Simulation summary

When CuPtCl4 in No. 15 is calculated with r2SCAN+U+rVV10, the energy above hull is 59 meV/atom, the density is 4.80 g/cm³ and the formation energy with spin-orbit coupling is -0.582 eV/atom.

We ran r2SCAN+rVV10 on K5SiP3 in Pnma and found that its energy above hull is 0.0 meV/atom, its cohesive energy is 2.78 eV/atom and its density is 1.98 g/cm³.

When FrLuHgS3 in No. 63 is calculated with r2SCAN+rVV10, the energy above hull is 19 meV/atom, the density is 6.87 g/cm³ and the formation energy with spin-orbit coupling is -1.469 eV/atom.

We ran r2SCAN+U on Ba2CuTi2F14 in No. 15 and found that its energy above hull is 56 meV/atom and its density is 4.21 g/cm³.

We ran r2SCAN+rVV10 on ordered AgIn0.5Ga0.5TeSe in No. 5 and found that its energy above hull is 24 meV/atom, its cohesive energy is 3.20 eV/atom, its density is 5.86 g/cm³ and its formation energy with spin-orbit coupling is -0.392 eV/atom.

We ran r2SCAN meta-GGA on RbNaSiF6 in No. 149 and found that its energy above hull is 27 meV/atom, its cohesive energy is 4.66 eV/atom and its density is 2.82 g/cm³.

We ran r2SCAN+rVV10 on C26H24Br2CoN4O8 in No. 2 and found that its energy above hull is 213 meV/atom, its cohesive energy is 5.02 eV/atom and its density is 1.83 g/cm³.

When ordered ZnI0.5Cl1.5 in No. 25 is calculated with r2SCAN+rVV10, the energy above hull is 33 meV/atom, the cohesive energy is 2.66 eV/atom, the density is 3.82 g/cm³ and the formation energy with spin-orbit coupling is -1.198 eV/atom.

We ran r2SCAN meta-GGA on Na8Ga2O7 in No. 14 and found that its energy above hull is 0.0 meV/atom, its cohesive energy is 3.77 eV/atom and its density is 3.24 g/cm³.

We ran r2SCAN meta-GGA on Na4InSbO6 in No. 5 and found that its energy above hull is 0.0 meV/atom, its cohesive energy is 4.06 eV/atom, its density is 4.86 g/cm³ and its formation energy with spin-orbit coupling is -1.869 eV/atom.

We ran r2SCAN+rVV10 on Cs3Hg2Br5Cl2 in No. 139 and found that its energy above hull is 28 meV/atom, its cohesive energy is 2.56 eV/atom, its density is 4.92 g/cm³ and its formation energy with spin-orbit coupling is -1.399 eV/atom.

We ran r2SCAN+rVV10 on CuTeSeCl in No. 14 and found that its energy above hull is 0.0 meV/atom, its cohesive energy is 3.06 eV/atom, its density is 5.08 g/cm³ and its formation energy with spin-orbit coupling is -0.398 eV/atom.

We ran r2SCAN+rVV10 on C10H8AgCuN5O8 in No. 2 and found that its energy above hull is 330 meV/atom, its cohesive energy is 4.89 eV/atom and its density is 2.48 g/cm³.

We ran r2SCAN+U on Ca2ErUO6 in No. 146 (remark: 4f levels left out) and found that its energy above hull is 1 meV/atom, its density is 6.66 g/cm³ and its net moment without 4f moments is 1 μB per formula unit.

We ran r2SCAN+U on Rb3Fe(PO4)2 in C2/m and found that its energy above hull is 0.0 meV/atom and its density is 4.08 g/cm³.

We ran r2SCAN meta-GGA on Ga2HfF6 in No. 136 and found that its energy above hull is 192 meV/atom, its cohesive energy is 4.86 eV/atom, its density is 4.19 g/cm³ and its formation energy with spin-orbit coupling is -2.930 eV/atom.